crystal & symmetry & functional & result \\
\hline
Zr$_{6}$CuC$_{4}$ & Cmcm & DFT-r2SCAN & average Bader volume per Zr atom 13.6 Å^3; average Bader volume per Cu atom 23.2 Å^3; average Bader volume per C atom 15.0 Å^3 \\
ZrAu$_{3}$Zn$_{2}$ & P$\bar{3}$m1 & DFT-r2SCAN & interband contribution to ε$_{2}$ at 0.5 eV 107; interband contribution to ε$_{2}$ at 0.75 eV 59; interband contribution to ε$_{2}$ at 1 eV 49; interband contribution to ε$_{2}$ at 1.25 eV 32; interband contribution to ε$_{2}$ at 1.5 eV 26; interband contribution to ε$_{2}$ at 2 eV 18 \\
ZrOsIrAl & F-43m & DFT-r2SCAN & modulus of elasticity in shear 125 GPa; elastic modulus 317 GPa \\
InGaCr2O6 & R3 & DFT-HSE06 & magnitude of the largest Cr magnetic moment within atomic spheres 2.50 μ_B \\